Simulation summary

- CsTaB2O6 (Pmn21): HSE06, on the structure from r2SCAN, of the electrons alone, at long wavelengths refractive index in HSE06 1.752, birefringence in HSE06 0.017